vacancy-ordered double perovskite Cs2TeBr6 (#225) (uniaxially strained by +0.75% along [001]) was studied in r2SCAN, where its electron band mass equals 0.46 m_0.
YPS4 (#14) was studied in r2SCAN+rVV10, where its electron band mass equals 1.50 m_0.
KSnSb (P63mc) was studied in r2SCAN+rVV10, where its electron band mass equals 0.27 m_0.
In2F3 (#2) was studied in r2SCAN, where its electron band mass equals 0.24 m_0.
CsNpO4 (#123) was studied in r2SCAN, where its electron band mass equals 13.00 m_0.
NaLi2AgI4 (#39) was studied in r2SCAN+D3(BJ)-ATM, where its electron band mass equals 0.35 m_0.
Within r2SCAN+rVV10, RbKTe (#216) is found to have an electron band mass of 0.32 m_0.
Within r2SCAN, BaCN2 (P3121) is found to have an electron band mass of 0.73 m_0.